Computed values

Crystal  Symmetry  Functional  Result
W2Zr3C5  R-3m  PET-OMat-S (machine-learned potential)  unit cell volume (hexagonal axes) 357.7 Å³; number of atoms in the cell 30
SnGeO4  P-42_1m  PBEsol  cell volume V 129.4 Å³; number of formula units Z 2; volume per atom 10.78 Å³